First-principles data

Li2MgUTe4 (space group P2/m) by r2SCAN+rVV10 → magnetic moment 0.00 μB/formula unit
BiGeNbSe₆ (space group C2/c, No. 15) by r2SCAN+rVV10 → total spin moment 0.00 μB per formula unit
Mg₂V₂P₂O₉HF (space group P-1, No. 2) by r2SCAN+U → total spin moment per formula unit 0.00 μB
Ni₅CoFe₂ (space group I4/mmm, No. 139) by r2SCAN → total spin moment 11.38 μB per formula unit
ScF₃ (space group R-3c, No. 167) by r2SCAN+U+rVV10 → total spin moment 0.00 μB per formula unit
Na2NiCoO4 (space group Imma) by r2SCAN (remark: the magnetic order is undecided) → total moment μ_tot 1.00 μB per formula unit
CoCrSr₂O₆ (space group P4/mmm, No. 123) by LAK (remark: another spin order may be lower) → total magnetic moment per formula unit 4.64 μB
NiCo₂W (space group I-4m2, No. 119) by r2SCAN (remark: another spin order may be lower) → magnetic moment 2.31 μB per formula unit